crystal; space group; case; functional; remark; result
YInO3; P63cm; Li atom occupying an In lattice site, 1 in 6; DFT-PBEsol; -; calculated ε(lowest unoccupied) − ε(highest occupied) 0.000 eV
C14H12O3; P-1; -; r2SCAN+rVV10; -; "C 2p orbital occupancy per atom 2.8; occupied C 2p band center relative to the valence band maximum -4.71 eV; H 1s orbital occupancy per atom 0.7; occupied H 1s band center relative to the valence band maximum -5.52 eV; O 2p orbital occupancy per atom 4.6; occupied O 2p band center relative to the valence band maximum -4.34 eV"
Ba2MgIn4Al3; P-4m2; -; DFT (r2SCAN); -; avg. Im ε_inter for λ from 800 to 2500 nm 27
Pb7CuTi15NbO40 (110) surface; Cm; -; DFT (r2SCAN); -; surface energy σ 0.65 J/m²
ZrTiAu6; C2/m; -; DFT-PBEsol; -; electronic density of states near the Fermi level (within about 0.4 eV) 0.610 states/eV per atom
Sc2MgCo; P4/mmm; -; DFT (r2SCAN); -; "elastic constant C11 145 GPa; elastic constant C12 20.6 GPa; elastic constant C13 43.7 GPa; elastic constant C33 86.2 GPa; elastic constant C44 59.0 GPa; elastic constant C66 30.1 GPa"
Si2N2O (110) [Cmc21] on top of Sb2Te2Se (0001) [R-3m]; -; -; r2SCAN+rVV10 with HSE06 band edges; -; "VBM of the film relative to the substrate -1.75 eV; CBM of the film relative to the substrate 4.70 eV"
BaCaCdSb2 (100) surface; Cmc21; 7.1 Å film; r2SCAN+D3(BJ)-ATM; -; surface ionization potential (IP) 3.79 eV
Li3ScP2; P-3m1; -; DFT (r2SCAN); -; magnetic moment 0.00 μB per atom
orthorhombic MgGeN2; Pna21; Sb on Ge's site, in the growth that favours it most; r2SCAN with HSE06 band edges; -; "formation energy at the VBM for charge state +1 -0.03 eV; formation energy at the VBM for charge state -1 7.34 eV"
Ba2CuSn2F14; C2/c; 119Sn Mössbauer effect; DFT (r2SCAN); -; "δ(Sn) relative to CaSnO3 or SnO2 -0.23 mm/s; Sn quadrupole splitting -0.63 mm/s; V_zz at the Sn nucleus 7.20 ×10²¹ V/m²; quadrupole asymmetry parameter for tin 0.56"
InAlSe3; R32; -; PET-OMAD-S (machine-learned potential); -; B_0 72 GPa
CaAuScSe3; P21/m; -; r2SCAN + SOC; The undoped crystal's own electrons and holes change the coefficient by 10 μV/K or more up to 10¹⁹ per cm³ at 300 K, up to 10²⁰ at 600 K and up to 10²⁰ at 900 K, and the second set's often at heavier doping and lower temperature too. Those values hang on the gap, and on giving electrons and holes the same relaxation time. r2SCAN usually makes a gap too narrow. HSE06 gives these bands a gap of 0.18 eV; "undoped thermopower at 300 K with ∇T along the direction of best electrical conduction 72 μV/K; undoped thermopower at 600 K with ∇T along the direction of best electrical conduction 69 μV/K; undoped thermopower at 900 K with ∇T along the direction of best electrical conduction 61 μV/K; intrinsic S at T = 300 K along the principal axis with the second-largest σ -22 μV/K; intrinsic S at T = 600 K along the principal axis with the second-largest σ -56 μV/K; intrinsic S at T = 900 K along the principal axis with the second-largest σ -71 μV/K"
V2Ru2Ge; R-3m; -; DFT (r2SCAN); -; "distance between the nearest ruthenium and germanium atoms 2.56 Å; distance between the nearest vanadium and ruthenium atoms 2.56 Å"
PbTcF6; C2/m; -; DFT (r2SCAN); -; "conduction-band density-of-states effective mass 21 m₀; N_c at 300 K 2.5e+21 per cm³; energy of the next same-spin conduction band above the lowest conduction band 0.00 eV; valence-band hole effective mass 19 m₀; m_dh* 22 m₀; effective density of states for holes at T = 300 K 2.6e+21 per cm³"
AcCuZr2N4; Cmcm; -; DFT (r2SCAN); -; "distance to the convex hull 2 meV atom⁻¹; cohesive energy (E_coh) 6.17 eV/atom; mass density 8.22 g/cm^3; energy of formation including the spin-orbit interaction -1.422 eV/atom"